DFT results

HSE06 run on Co₃YO₆ [#12], (010) slab, CoO₂ termination above YCoO₂, from the bulk band edges finished: surface ionization energy = 7.3 eV
HSE06 run on ordered Sr₀.₅Ca₁.₅Sn [#26], (011) slab, Sr termination above CaSn, from the bulk band edges finished: surface ionization energy = 2.7 eV
r2SCAN+rVV10 run on LiGaO2 [Pnma], (001) surface finished: surface ionization energy = 6.3 eV
r²SCAN run on AlMnNd₃S₇ [#173], (101̄0) slab, a half layer of Mn termination above 2 S, from the bulk band edges (remark: 4f levels left out) finished: surface ionization energy = 4.9 eV
rVV10 run on Sn₂TeS₆ [#162], sheet, N = 4 layers finished: surface ionization energy = 6.2 eV
r2SCAN+rVV10 run on InZnAsTe [#160], (011̄8) slab, ZnTe termination above InAs, from the bulk band edges finished: surface ionization energy = 5.4 eV
r²SCAN run on Mg₅CaSe₆ [#12], (101̄) slab, Se termination above CaMg₅Se₄, from the bulk band edges finished: surface ionization energy = 5.2 eV
r²SCAN run on TaMgLaCaO₆ [#4], (001) slab finished: surface ionization energy = 4.5 eV
r2SCAN+rVV10 run on cesium tetrathiotungstate [#62], (001) slab, Cs termination above 2 S, from the bulk band edges finished: surface ionization energy = 5.2 eV
HISS run on Zn₂Hg₂CdTe₅ [#119], (100) slab, 4.5 Å thick finished: surface ionization energy = 5.8 eV
r²SCAN run on Cu₄Gd₄Rb₂S₉ [#12], (001) slab, RbCuS termination above S, from the bulk band edges finished: surface ionization energy = 3.9 eV
r2SCAN+rVV10 run on ordered ZnTe₀.₈Se₀.₂ [#156], (101̄0) slab, Zn₅Te₃Se₂ termination above Zn₅Te₅, from the bulk band edges finished: surface ionization energy = 5.3 eV